Computed values

We ran r²SCAN+rVV10 with independent particles and HSE06's gap, at long wavelengths on BaInGeH (space group P3m1) and found that its independent-particle birefringence Δn in the long-wavelength limit is 0.688 and its zero-frequency IPA refractive index n(0) is 3.75.
We ran SevenNet-l3i5 (machine-learned potential) on In4AlSb5 (space group Cm) and found that its lowest optical-branch frequency at the BZ center (negative for an imaginary mode) is 32.10 cm^-1.